DFT results

At the DFT-r2SCAN level, Pd8Sn2Bi in #12 shows an ε2 at 3 eV excluding the intraband (Drude) term of 10 and an ε2 at 5 eV excluding the intraband (Drude) term of 6.6.
According to DFT-r2SCAN, CrAu14Zn in #38 has a Cr spin moment magnitude (with SOC) of 3.81 μB and a net spin moment with SOC of 4.41 μB per formula unit.
At the DFT-r2SCAN level, Ba2ReO5 in #62 shows a mean local plus induced spin moment per Re atom of 0.70 μB.
At the DFT-HSE06 level, a defect pair of a titanium-for-hafnium substitution and a calcium-for-hafnium substitution in monoclinic hafnium oxide (remark: the host may rearrange around Ca_Hf–Ti_Hf(0)) shows a transition level ε(0/-2) measured from the VBM of 1.27 eV and a transition level ε(0/-2) measured down from the CBM of 4.42 eV.
According to DFT-HSE06, thortveitite-type indium disilicate has a theoretical smallest direct gap of 4.82 eV, a theoretical density of 5.01 g/cc and a signed distance to the hull of all other phases (positive above) of -12 meV/atom. When it is measured, the density is 5112 kg/m³.
At the PBEsol+DMFT level, PdPtNi2 in #123 shows a max. long-lived d moment (PM state) of 0.440 μB, an instantaneous d-shell moment (maximum over sites) of 1.065 μB and a quasi-particle mass in units of the bare band mass of 1.977.
At the r²SCAN0 level, Mg3HgTe4 in P-43m shows an εs of 9.3.
According to DFT-PBEsol, IrZn6 in #225 has a lowest optical-branch frequency at the BZ center (negative for an imaginary mode) of 60.76 cm⁻¹, an electron-phonon mass enhancement parameter λ of 0.524 and a conduction-electron mean free path at 300 K of 5.424 nm.
At the r²SCAN+U level, ZnCoF4 in C2/c shows a formation energy per atom of -2.42 eV atom⁻¹.
According to DFT-HSE06, Tl2PtU3O12 in R-3m has a theoretical energy gap of 2.97 eV.
At the DFT-r2SCAN level, an antimony-for-arsenic substitution (site 2 of 2) in Y8GeAs4S3 in #166 (1/8 substitution) shows a N(E) within ~0.4 eV of EF of 0.227 states/eV per atom.
According to r²SCAN+rVV10, IST in #71 has a modulus of elasticity in shear of 26.5 GPa, a modulus of elasticity in tension of 68.3 GPa, a Poisson's coefficient ν of 0.29, a theoretical density of 6.92 g/cc, a hydrostatic bulk modulus of 53.5 GPa and a universal anisotropic index of 0.40.